First-principles data

Task: estimate the r2SCAN+rVV10 result for cesium zirconium selenide (Cs$_{3}$Zr$_{4}$Se$_{8}$) (R$\bar{3}$m).
Answer: cell volume (hexagonal axes) 1314 Å³ and number of formula units Z 3

Q: What does r2SCAN give for K$_{5}$IO$_{6}$ (Cm)?
A: The cell volume (24 atoms) is 410.6 Å³.

Q: What does r2SCAN+D4 give for B$_{2}$S$_{3}$-I?
A: The cell volume is 799.6 Å³, the number of formula units Z is 8 and the volume per atom is 19.99 Å³.

Q: What does PBE give for zinc oxide (ZnO) (P6$_{4}$22)?
A: The cell volume is 66.66 Å³ and the number of formula units Z is 3.

Task: estimate the SevenNet-0 (machine-learned potential) result for lead hafnium titanium oxide (Pb$_{2}$HfTiO$_{6}$) (I4/m).
Answer: cell volume 266.5 Å³, number of formula units Z 2 and volume per atom 13.32 Å³

Q: What does PBEsol give for the Mo-Cr-Ni compound MoCrNi (Imma)?
A: The cell volume (Z = 4) is 146.6 Å³.

Task: estimate the PET-OMAD-S (machine-learned potential) result for marcasite-type CuSe$_{2}$.
Answer: cell volume 112.8 Å³, number of atoms in the cell 6 and volume per atom 18.81 Å³

Task: estimate the r2SCAN result for the Mg-Ru-Ag compound Mg$_{8}$RuAg$_{2}$ (Immm).
Answer: cell volume 421.3 Å³ and number of formula units Z 2

Task: estimate the MACE-MPA-0 (machine-learned potential) result for the Rh-Ir compound Rh$_{3}$Ir (P6$_{3}$/mmc).
Answer: cell volume 113.1 Å³ and number of formula units Z 2

Q: What does PBEsol give for indium copper oxide (InCu$_{7}$O$_{4}$) (C2/m)?
A: The cell volume is 332.9 Å³ and the number of formula units Z is 2.

Q: What does HSE06 give for the Ca-Hg-Pb compound Ca$_{4}$HgPb$_{2}$ (R$\bar{3}$m)?
A: The cell volume (hexagonal axes, Z = 3) is 683.6 Å³.

Q: What does r2SCAN give for Tl$_{2}$MnBr$_{4}$Cl$_{2}$ (I4/mmm)?
A: The cell volume is 514.1 Å³ and the number of atoms in the cell is 18.

Task: estimate the PBEsol result for Ag$_{2}$HgSiS$_{4}$ (I$\bar{4}$2m).
Answer: cell volume 346.9 Å³ and number of atoms in the cell 16

Task: estimate the PBEsol result for ZnAlSbSe (R3m).
Answer: cell volume (hexagonal axes, Z = 3) 310.3 Å³

Task: estimate the r2SCAN result for the Hf-Nb-Fe-Rh compound HfNbFe$_{3}$Rh (P6$_{3}$mc).
Answer: cell volume (12 atoms) 174.8 Å³ and volume per atom 14.57 Å³

Task: estimate the PET-MAD-S 1.6+D3(BJ) (machine-learned potential) result for Ca$_{3}$SeC$_{3}$ (P$\bar{6}$m2).
Answer: cell volume (Z = 1) 130.6 Å³ and volume per atom 18.65 Å³

Task: estimate the HSE06 result for tin copper silver sulfide (Sn$_{3}$Cu$_{2}$AgS$_{8}$) (R$\bar{3}$m).
Answer: cell volume (hexagonal axes, Z = 3) 914.6 Å³

Task: estimate the MACE-MPA-0+D3(BJ) (machine-learned potential) result for zirconium platinum sulfide (ZrPtS$_{4}$) (P2/m).
Answer: cell volume 121.7 Å³, number of formula units Z 1 and volume per atom 20.29 Å³

Task: estimate the r2SCAN result for zinc molybdenum oxide (ZnMo$_{2}$O$_{5}$) (P2$_{1}$/c).
Answer: cell volume 713.6 Å³ and number of atoms in the cell 64

Task: estimate the LDA result for InGa$_{2}$PBi$_{2}$ (I$\bar{4}$m2).
Answer: cell volume 340.5 Å³ and number of atoms in the cell 12

Task: estimate the LDA result for NbMoS3Se (P3m1).
Answer: cell volume 109.5 Å³ and number of atoms in the cell 6

Q: What does PBEsol give for Sr$_{3}$NBi (P6$_{3}$/mmc)?
A: The cell volume is 287.6 Å³ and the number of atoms in the cell is 10.

Task: estimate the r2SCAN+rVV10 result for lanthanum iridium oxide (La$_{3}$IrO$_{7}$) (Cmcm).
Answer: cell volume 629.2 Å³, number of formula units Z 4 and volume per atom 14.30 Å³

Task: estimate the r2SCAN result for the Ni-Pd-Au compound NiPdAu (P4/nmm).
Answer: cell volume 86.34 Å³ and number of formula units Z 2

Task: estimate the vdW-DF2 result for cadmium tantalum oxide (CdTa$_{2}$O$_{6}$) (C2/m).
Answer: cell volume (18 atoms) 259.7 Å³

Q: What does HSE06 give for potassium tantalum fluoride (KTaF$_{6}$) (R$\bar{3}$m)?
A: The cell volume (hexagonal axes, Z = 3) is 429.6 Å³.

Q: What does PBEsol give for the Yb-Ir compound YbIr$_{2}$ (Fd$\bar{3}$m) (remark: doubtful: two programs disagree under PBEsol)?
A: The cell volume is 418.1 Å³ and the number of formula units Z is 8.

Task: estimate the r2SCAN result for ilmenite-type CuVO3 (R-3).
Answer: cell volume (hexagonal axes, 30 atoms) 296.6 Å³

Task: estimate the PET-OMat-S (machine-learned potential) result for NaLi2P (Fm-3m).
Answer: cell volume 243.4 Å³ and number of formula units Z 4

Q: What does r2SCAN give for NaHoO2 (R-3m)?
A: The cell volume (hexagonal axes, Z = 3) is 164.3 Å³ and the volume per atom is 13.69 Å³.

Task: estimate the MACE-MPA-0 (machine-learned potential) result for Sn$_{2}$GeSiO$_{8}$ (C2).
Answer: cell volume 436.5 Å³ and number of atoms in the cell 24

Task: estimate the r2SCAN result for sodium lithium molybdenum selenide (NaLi$_{3}$Mo$_{6}$Se$_{8}$) (R$\bar{3}$).
Answer: cell volume (hexagonal axes, 54 atoms) 1045 Å³